With Boltzmann equation in the hybrid HSE06, with Zn's mass set to 28, we obtain for ZnSi8S in R3m, #160 (temperature: 300, mass of: Zn, mass: 28.0) a proportion of lattice thermal conductivity due to interband phonon tunnelling at room temperature (Boltzmann transport, HSE06, modified mass for one element) of 0.58 %, a Γ_4ph/Γ_total of heat-carrying modes (300 K, BTE, HSE06, modified mass for one element) of 8.2 %, a MFP above which phonons carry half of the heat at room temperature (HSE06 Boltzmann transport, mass of one element altered) of 72.0 nm, a κ_L along a at room temperature (HSE06 BTE, one element's mass changed) of 37.21 W m-1 K-1, a κ_L along b at room temperature (BTE, HSE06, one element's mass modified) of 37.21 W m-1 K-1 and a c-axis κ_L at room temperature (HSE06, phonon BTE, one element's mass modified) of 19.57 W m-1 K-1.